DFT results

CuMg3Y3Ge2 [P-62m] by r2SCAN -> imaginary dielectric function ε2 (interband only) at 3 eV 12, imaginary dielectric function ε2 (interband only) at 5 eV 6.8
cubic BaF2 (110)/cubic Y3Al5O12 (110) interface by r2SCAN+rVV10 -> closest atomic contact across the interface 1.78 Å
VNbCu6Te8 [P-42m], vacant tellurium site, site 4n at 0.25 0.25 0.37, in the growth that favours it most by r2SCAN+rVV10 with HSE06 band edges (remark: further charges may be stable) -> formation energy (EF = Eg/2) 3.09 eV
HfCa2O4 [Pbam], hole carriers by r2SCAN + SOC -> Seebeck coefficient at 900 K and a carrier concentration of 1e+18 cm⁻³ 812 μV K⁻¹, Seebeck coefficient at 900 K and a carrier concentration of 1e+19 cm⁻³ 613 μV K⁻¹, Seebeck coefficient at 900 K and a carrier concentration of 1e+20 cm⁻³ 415 μV K⁻¹, Seebeck coefficient at 900 K and a carrier concentration of 1e+21 cm⁻³ 222 μV K⁻¹